Simulation summary

Mn2Co3B4 (Immm) by a learned potential, quasi-harmonic to first order, on a structure that the potential relaxed and DFT didn't -> α$_c$ (300 K, MLIP) 11.3 ppm/°C